First-principles data

[r2SCAN] AcCd2 [P6/mmm, no. 191] (remark: the magnetic order is undecided): magnetic moment = 0.03 Bohr magnetons per atom
[r2SCAN+U+rVV10] Ti3SBr4Cl3 [P3, no. 143]: magnetic moment = 0.27 Bohr magnetons per atom
[r2SCAN] Hf2Nb2Rh [I4/mmm, no. 139]: magnetic moment = 0.00 Bohr magnetons per atom
[r2SCAN+U] TiTaO4 [F222, no. 22] (remark: the magnetic order is undecided): magnetic moment = 0.16 Bohr magnetons per atom
[r2SCAN+rVV10] Ce2MgNi2 [P4/mbm, no. 127] (remark: the magnetic order is undecided): magnetic moment = 0.21 Bohr magnetons per atom
[r2SCAN+U+rVV10] VClF2 [C2/m]: magnetic moment = 0.00 Bohr magnetons per atom
[r2SCAN] La2ZnO4 [P4/nmm, no. 129]: magnetic moment = 0.00 Bohr magnetons per atom
[r2SCAN+U] Ba6Mn5Cr2O3(PO4)(P2O7)5 [P1] (remark: the magnetic order is undecided): magnetic moment = 0.00 Bohr magnetons per atom
[r2SCAN] potassium uranate (K2UO4) [I4/mmm, no. 139]: magnetic moment = 0.00 Bohr magnetons per atom
[HISS] VNbO4 [Cmm2, no. 35], (010) face, 10.0 Å thick film: magnetic moment = 0.33 Bohr magnetons per atom
[r2SCAN] CeRh2Au [Fm-3m, no. 225]: magnetic moment = 0.00 Bohr magnetons per atom
[r2SCAN] Ra2EuRhO6 [Fm-3m, no. 225]: magnetic moment = 0.40 Bohr magnetons per atom